Simulation summary

triclinic C4H4Cl2 in P-1, #2 by HSE06+D3 => calculated E_gap 3.69 eV
monoclinic MgSb2S4 in C2/m, #12 by r²SCAN+rVV10 => nearest-neighbour Sb–S distance 2.47 Å, nearest-neighbour Mg–S distance 2.58 Å
monoclinic Rh3PtCu4 in P2/m, #10, on the lattice of Co3PtCu4 by DFT-r2SCAN => mean nearest-neighbour distance 2.495 Å, ⟨d⟩ from the Rh site to its 12 NNs 2.586 Å
Sr3FeScO6 in R-3c by r²SCAN+U => G-modulus 68.2 GPa, Young's modulus of elasticity 171 GPa, Poisson's coefficient ν 0.26, mass density 5.07 g/cc, K 117 GPa, universal elastic anisotropy (A_U) 0.51
Hf3TiO8 in P-1, O vacancy, site 2i at 0.43 0.66 0.92 by r²SCAN with HSE06 band edges (remark: further charges may be stable) => N_unpaired (q = +2) 0.00, N_unpaired (q = +1) 1
tetragonal InS(211) in I4/mmm, #139 by DFT-r2SCAN => surface formation energy 0.28 J/m²
monoclinic Cs2SrGe2Se2S2 in C2/m, #12 by DFT-r2SCAN => lowest q = 0 optical phonon frequency ν_opt (minus sign if imaginary) 31.88 cm^-1
FrGdSe4 in P4/nbm by DFT-HSE06 => calculated E_gap 1.33 eV